- KBiPb2O6 [I-42m]: DFT (r2SCAN) (remark: doubtful) unit cell volume 294.2 Å³, number of formula units Z 2
- InTe (indium(II) telluride) [P-62c]: DFT (r2SCAN) cell volume 2200 Å³, number of formula units Z 28
- Cr2SbTe [P-6m2]: SevenNet-0 (machine-learned potential) cell volume (4 atoms) 86.44 Å³
- Nb3WC4 [R-3m]: DFT-PBEsol unit cell volume (hexagonal axes) 259.3 Å³, number of atoms in the cell 24
- PtMn3 [Pm-3n]: DFT (r2SCAN) volume of the conventional unit cell (Z = 2) 121.4 Å³
- NbZrHf2O8 [Pmm2]: DFT-PBEsol conventional cell volume 128.9 Å³, number of formula units Z 1
- SnTiSe [P4/nmm]: BEEF-vdW unit cell volume 125.5 Å³, number of atoms in the cell 6
- BiInSe3 [R3m]: optB86b-vdW unit cell volume (hexagonal axes, 15 atoms) 407.9 Å³
- InSnSe [R-3m]: DFT (LDA) unit-cell volume (hexagonal axes, 18 atoms) 552.7 Å³
- InHgScC2 [P-4m2]: PET-OMAD-S (machine-learned potential) unit-cell volume 87.14 Å³, number of atoms in the cell 5
- NiPd5Fe6 [Immm]: DFT-PBEsol cell volume V (Z = 2) 307.4 Å³, volume per atom 12.81 Å³
- CdGaSbTe [R3m]: DFT (r2SCAN) unit cell volume (hexagonal axes) 382.2 Å³, number of atoms in the cell 12, volume per atom 31.85 Å³
- Pb5Sn3 [P-43m]: DFT (LDA) volume of the unit cell (8 atoms) 284.6 Å³
- KCdCl3 (potassium trichlorocadmate) [Pm-3m]: PBEsol+D3 volume of the conventional unit cell (5 atoms) 134.2 Å³, volume per atom 26.84 Å³
- GeSi3O8 [P2/m]: rigid-ion Morse (force field) unit cell volume (12 atoms) 103.3 Å³
- ZnSiN2 (zinc silicon nitride) [R3m]: PBE+D3(BJ) unit cell volume (hexagonal axes) 125.9 Å³, number of formula units Z 3